Calculated properties

crystal, symmetry, case, theory, workfunction [eV], experimental value
Bi3S4, "C2/m, monoclinic", "(001) face, top layer a half layer of S, then a half layer of Bi, a half layer of S and Bi", r2SCAN+rVV10, 4.2, -
Au2PdY, "Pmmn, orthorhombic", (001) face, DFT (r2SCAN), 4.5, -
SnAu3Mg2Sr3, "Amm2, orthorhombic", "(010) face, 13.5 Å thin film", HSE03, 2.8, -
Zn4CuRhLa2, "Amm2, orthorhombic", "(001) face, top layer La, then 2 Zn and Cu", DFT (r2SCAN), 2.5, -
beta-W-type InNb3, -, (111) face, DFT (r2SCAN), 3.9, -
chromium heminitride, "P21/c, monoclinic", (012) face, DFT (r2SCAN), 4.5, "Cr2N (P-31m): work function = 3.45 eV (film, 298 K, ion-plasma coating on steel, glow-discharge cleaned, contact potential difference)"
L21 InTiNi2, -, "(111) face, top layer a half layer of In, then Ni", DFT (r2SCAN), 4.6, -
Sc5AsSe4, "Immm, orthorhombic", "(001) face, top layer Se, then Sc", DFT (r2SCAN), 2.9, -
Pd5MgTe, "P4/mmm, tetragonal", (001) face, DFT (r2SCAN), 4.9, -
RuAg2F8, "C2/m, monoclinic", "(100) face, top layer F, then Ag", DFT (r2SCAN), 6.9, -
Au3Cs, "R-3m, rhombohedral", (0001) face, r2SCAN+rVV10, 1.5, -
Cu2PSe3, "Imm2, orthorhombic", (100) face, DFT (r2SCAN), 5.2, -
UCo4B, P6/mmm, (10-12) surface, DFT (r2SCAN), 4.2, -
Ir2Ti2Y, -, "(100) thin film, roughly 8 angstroms thick, using the ordered phase's crystallographic axes, outermost iridium atoms replaced by cobalt", DFT (r2SCAN), 3.3, -
Sc4GeS2, "Cmcm, orthorhombic", "(100) face, top layer Sc4GeS2, then Sc4GeS2", DFT (r2SCAN), 3.4, -
Ti2La3N6, "I4/mmm, tetragonal", "(101) face, 11.6 Å thin film", DFT (LDA), 4.4, -
Ru2MgO6, "P321, trigonal", "(10-11) face, top layer RuO2 (out of RuO3), then 3 O", DFT (r2SCAN), 6.1, -
AlFeRu2, "Fm-3m, cubic", "(110) face, top layer AlFeRu2, then AlFeRu2", DFT (r2SCAN), 4.8, -
Pt2Nd3, "R-3, rhombohedral", (10-11) face, r2SCAN+rVV10, 3.1, -
Al8Fe4Y, "I4/mmm, tetragonal", "(101) face, top layer YFe2Al2, then Al", DFT (r2SCAN), 3.9, -
Fe3Ni8, C2/m, (010) surface, DFT (r2SCAN), 4.7, -
CuAu5Sn4, -, "(110) film, about 12 Å thick, with Si for the outermost Sn", vdW-DF2, 4.8, -
CuZr4P, "P4/mcc, tetragonal", (211) face, DFT (r2SCAN), 3.9, -
Ir2SrSi2, -, "(100) thin film, roughly 8 angstroms thick, using the ordered phase's crystallographic axes, outermost iridium atoms replaced by cobalt", DFT (PBEsol), 3.7, -
Nb2ZrC2, "C2/c, monoclinic", (131) face, DFT (PBEsol), 3.8, -
Co2Nb, "I4/mmm, tetragonal", (112) face, r2SCAN+D3, 3.8, -
τ-boride Al3Co20B6, -, "(100) face, top layer 4 Co, then 4 Co and Co4AlB4", DFT (r2SCAN), 4.4, -
SnCuZr, "P-6m2, hexagonal", "(11-20) face, 8.8 Å thin film", DFT (LDA), 4.4, -
Pd2B, "Pnnm, orthorhombic", "(110) face, 13.8 Å thin film", hybrid DFT (HSE06), 4.3, -
Ru2LaGe2, "I4/mmm, tetragonal", "(101) face, top layer a half layer of La, then Ru", DFT (r2SCAN), 3.4, -
AuAg3Ca2, "Cm, monoclinic", "(001) face, top layer CaAu, then Ag", DFT (r2SCAN), 3.0, -
CaCu5-type YFe5, P6/mmm, "(10-10) surface, ending in YFe over Fe", DFT (r2SCAN), 3.2, -